Calculations on Zr8N7 (C2/m) with r2SCAN yield a states at the Fermi level per eV per atom of its element (Zr 4d) of 0.46 and a states at the Fermi level per eV per atom of its element (N 2p) of 0.089.
With r2SCAN, we obtain for RuPdSrO6 (P312) a states at the Fermi level per eV per atom of its element (Sr 4d) of 0.043, a states at the Fermi level per eV per atom of its element (Pd 4d) of 0.19, a states at the Fermi level per eV per atom of its element (Ru 4d) of 0.96 and a states at the Fermi level per eV per atom of its element (O 2p) of 0.26.
Calculations on Zr2Ni4GaAl (P-3m1) with r2SCAN yield a states at the Fermi level per eV per atom of its element (Zr 4d) of 0.86, a states at the Fermi level per eV per atom of its element (Ni 3d) of 0.40, a states at the Fermi level per eV per atom of its element (Ga 4s) of 0.023, a states at the Fermi level per eV per atom of its element (Ga 4p) of 0.65 and a states at the Fermi level per eV per atom of its element (Al 3p) of 0.72.
With r2SCAN, we obtain for Sr2Ag3ZnGa4 (P-4m2) a states at the Fermi level per eV per atom of its element (Sr 4d) of 0.51, a states at the Fermi level per eV per atom of its element (Ag 4d) of 0.069, a states at the Fermi level per eV per atom of its element (Zn 3d) of 0.014, a states at the Fermi level per eV per atom of its element (Ga 4s) of 0.048 and a states at the Fermi level per eV per atom of its element (Ga 4p) of 0.59.
Calculations on Ca5RhAg4 (P4/mmm) with r2SCAN yield a states at the Fermi level per eV per atom of its element (Ca 3d) of 0.64, a states at the Fermi level per eV per atom of its element (Rh 4d) of 0.35 and a states at the Fermi level per eV per atom of its element (Ag 4d) of 0.027.
With r2SCAN+rVV10, we obtain for Au3PdBa8 (R-3m) a states at the Fermi level per eV per atom of its element (Ba 5d) of 0.84, a states at the Fermi level per eV per atom of its element (Pd 4d) of 0.039 and a states at the Fermi level per eV per atom of its element (Au 5d) of 0.019.
Calculations on CoMnB2 (Amm2) with r2SCAN yield a states at the Fermi level per eV per atom of its element (Mn 3d) of 0.53, a states at the Fermi level per eV per atom of its element (Co 3d) of 0.72 and a states at the Fermi level per eV per atom of its element (B 2p) of 0.14.
With r2SCAN, we obtain for RhNiLaAsP (P4/nmm) a states at the Fermi level per eV per atom of its element (La 5d) of 0.21, a states at the Fermi level per eV per atom of its element (La 4f) of 0.041, a states at the Fermi level per eV per atom of its element (Ni 3d) of 0.18, a states at the Fermi level per eV per atom of its element (Rh 4d) of 0.67, a states at the Fermi level per eV per atom of its element (As 4s) of 0.014 and a states at the Fermi level per eV per atom of its element (As 4p) of 0.10.